Formula  Symmetry  System  Theory  Remark  Result
Hf2Ni2Pd2InAl  P-4m2  -  DFT (r2SCAN)  -  real part of the dielectric function at 633 nm 1.9; imaginary part of the dielectric function at 633 nm 11
CdEuGeSe4  Ama2, No. 40  -  PBE+D3  in its own antiferromagnetic order  total magnetic moment per atom 0.00 μB/atom
lead germanide Pb3Ge5  Amm2, No. 38  (010)-plane biaxial strain: +0.75%  DFT (r2SCAN)  -  volume 29.8 A^3/atom
cubic BAs  -  hydrogen at an interstitial site  r2SCAN with HSE06 band edges  -  (0/+1) donor level above the valence band 0.63 eV; donor ionization energy (0/+1) 1.21 eV; acceptor ionization energy (-1/0) 1.08 eV; (-1/0) acceptor level below the conduction band 0.75 eV
Ag3Sb3Te2  P4/mmm, No. 123  -  DFT (r2SCAN)  -  volume 25.7 A^3/atom
SrMgF4  C2/c  compare: mixture  BEEF-vdW  -  E_f (BEEF-vdW) -3.857 eV per atom; σ(ΔE_f) over the BEEF-vdW ensemble 0.286 eV per atom; spread of ΔE = E − E(competing-phase mixture) 6 meV atom⁻¹; fraction of ensemble samples in which its formation from the competing phases is energetically favourable 0.00 %
Zr-Co-Ru compound Zr2CoRu  P4/mmm, No. 123  -  DFT (r2SCAN)  -  imaginary part of the interband dielectric function at 3 eV 21; imaginary part of the interband dielectric function at 5 eV 13
francium zinc fluoride Fr3ZnF6  Fm-3m, No. 225  -  DFT (r2SCAN)  -  unscreened Drude plasma energy 1.49 eV; lowest plasmon frequency 0.96 eV; spectral width of the transmission window above the plasmon 0.11 eV; total solar absorptance of an opaque surface 86 %; luminous transmittance T_lum for a 10 nm thin film 94 %; average imaginary part of the interband relative permittivity (800–2500 nm) 0.50